Crystal	Space group	System	Method	Remark	Result
tetragonal Ga3 Rh1 Sr1	I4mm	(100) surface plane, 13.0 Å film	r2SCAN	doubtful: the cell's symmetry or starting geometry may have kept it from a lower structure	electronic density of states near the Fermi level (within about 0.2 eV) 0.521 states/eV per atom
rhombohedral C1 Ta2 Zn1	R-3m	-	HSE06	-	electronic density of states near the Fermi level (within about 0.2 eV) 0.188 states/eV per atom; average Fermi velocity 4.787 10⁵ m/s